r2SCAN predicts that Rb2YSbTe4 (space group P2/m) has a unit cell volume of 302.1 Å³ and a number of formula units Z of 1.

r2SCAN+SOC gives Ca5Mg (space group C2/m) a unit cell volume of 471.5 Å³, a number of atoms in the cell of 12 and a volume per atom of 39.29 Å³.

r2SCAN+SOC predicts that ZrNbInC (space group No. 164) has a unit cell volume of 136.4 Å³, a number of atoms in the cell of 8 and a volume per atom of 17.05 Å³.

CHGNet 0.3.0 (machine-learned potential) predicts that Ta2W5 (space group No. 12) has a unit cell volume (14 atoms) of 233.4 Å³.

r2SCAN predicts that Na5Sr3 (space group P4/mmm) has a unit cell volume (8 atoms) of 359.1 Å³.

rVV10 gives SnO (space group No. 31) a unit cell volume (Z = 2) of 78.81 Å³.

PBEsol gives Ca2I3Br (space group No. 164) a unit cell volume of 201.8 Å³ and a number of formula units Z of 1.

r2SCAN gives Sc2Hf6Zr (space group No. 63) a unit cell volume of 819.4 Å³ and a number of atoms in the cell of 36.

LDA gives SrAg2SnSe4 (space group No. 121) a unit cell volume (16 atoms) of 405.4 Å³.

PBEsol gives LiZn (space group No. 123) a unit cell volume of 28.17 Å³, a number of atoms in the cell of 2 and a volume per atom of 14.09 Å³.

r2SCAN gives Cu4Zn4Al (space group No. 139) a unit cell volume of 230.7 Å³, a number of formula units Z of 2 and a volume per atom of 12.81 Å³.

PBEsol predicts that alpha-Li2O has a unit cell volume (12 atoms) of 96.42 Å³ and a volume per atom of 8.035 Å³.

r2SCAN gives NaTl2BiF6 (space group No. 15) a unit cell volume (40 atoms) of 706.4 Å³.

r2SCAN gives Hf4W2Al3C3 (space group C2/c) a unit cell volume (Z = 4) of 719.0 Å³.

r2SCAN gives ordered Hf0.75Zr0.25O2 (space group No. 25) a unit cell volume of 133.7 Å³ and a number of atoms in the cell of 12.

HSE06 gives CdMg3Te4 (space group No. 25) a unit cell volume of 272.6 Å³ and a number of formula units Z of 1.